Task: estimate the PET-MAD, harmonic, at constant volume, on a structure that the potential relaxed and DFT didn't result for Hf2PNS (space group P3m1).
Answer: harmonic vibrational heat capacity at T = 298 K using a machine-learning force field (MLFF) 105.0 J/(mol K)